Calculated properties

- LaMoSiH in P4/nmm: r2SCAN unit cell volume 141.1 Å³, number of atoms in the cell 8, volume per atom 17.64 Å³
- GdRbO2 in R-3m: HSE06 unit cell volume (hexagonal axes, 12 atoms) 244.6 Å³
- Ni3Li in Pmm2: r2SCAN unit cell volume (4 atoms) 42.35 Å³
- Sc2AlN3 in Immm: PBEsol unit cell volume 123.5 Å³, number of formula units Z 2, volume per atom 10.29 Å³
- Np2NiIr3 in R-3m: r2SCAN unit cell volume (hexagonal axes) 311.2 Å³, number of formula units Z 3
- YAlN2 in R3m: PBE unit cell volume (hexagonal axes, Z = 3) 173.1 Å³, volume per atom 14.42 Å³
- Ta6Mo2Os in C2/m: r2SCAN unit cell volume (18 atoms) 303.8 Å³
- RuFe3Al4 in P4/mmm: r2SCAN (remark: doubtful: it relaxed to a cell whose proportions differ from the given one's by over 8%) unit cell volume 101.8 Å³, number of atoms in the cell 8, volume per atom 12.72 Å³